First-principles data

With r2SCAN, we obtain for hexagonal Mg-Pt-In-Al compound Mg$_4$Pt$_2$InAl (P$\bar{6}$m2, hexagonal) a colour CIELAB (L*) of 80, a colour CIELAB (a*) of -7, a colour CIELAB (b*) of 8 and a colour CIELAB (C*) of 10.